Calculated properties

## tetragonal PdSn5 (I4/mcm)
r²SCAN results
shear modulus: 13.1 GPa
Young's modulus: 36.4 GPa
Poisson ratio: 0.39
density: 7.60 g/cm³
hydrostatic bulk modulus: 55.6 GPa
universal anisotropy index: 2.1

## trigonal CoMo3S8 (P3m1)
r²SCAN results
remark: the magnetic order is undecided
net moment: 0.00 μB/atom